| Compound | Symmetry | Theory | Result |
|---|---|---|---|
| orthorhombic Ca2Cu | Pnma | PET-OMat-S (machine-learned potential) | unit-cell volume (12 atoms) 361.5 Å³ |
| cubic Zr3InN4 | Pm-3m | PET-OMAD-S (machine-learned potential) | unit cell volume 96.64 Å³; number of atoms in the cell 8 |
| triclinic Si2Te2I | P-1 | rVV10 | unit-cell volume (10 atoms) 356.5 Å³ |
| tetragonal Fe6PtNi5 | P4/mmm | EAM (force field) | cell volume V (12 atoms) 138.6 Å³ |